crystal; symmetry; theory; result
MoRu3; P-6m2; r2SCAN; cell volume V (4 atoms) 56.08 Å³
monoclinic MoLaO4; C2/c; PBEsol; "cell volume V 320.3 Å³; number of atoms in the cell 24; volume per atom 13.35 Å³"
tetragonal Ta4N5; I4/m; LDA; "cell volume V 194.6 Å³; number of formula units Z 2"
Ra2MnNbO6; I4/mmm; r2SCAN+U; cell volume V (20 atoms) 282.8 Å³
monoclinic ordered Sc0.6Al0.4N; C2/m; PET-MAD-S 1.6 (machine-learned potential); "cell volume V 202.4 Å³; number of atoms in the cell 20"
rock-salt yttrium monoarsenide; Fm-3m; MS-PBEl; cell volume V (Z = 4) 198.8 Å³
triclinic Pt12NiO16; P-1; r2SCAN+U; "cell volume V 354.7 Å³; number of atoms in the cell 29"
hexagonal BAs (boron monoarsenide); P63/mmc; LDA; cell volume V (4 atoms) 48.09 Å³
orthorhombic SnRa2; Pnma; r2SCAN; "cell volume V (Z = 4) 584.6 Å³; volume per atom 48.72 Å³"
cubic Na (elemental sodium); Im-3m; vdW-DF; cell volume V (2 atoms) 74.52 Å³
wurtzite cadmium(II) telluride; -; mBEEF; "cell volume V 141.9 Å³; number of formula units Z 2"
monoclinic Ga7V6; Cm; r2SCAN; "cell volume V (Z = 4) 757.1 Å³; volume per atom 14.56 Å³"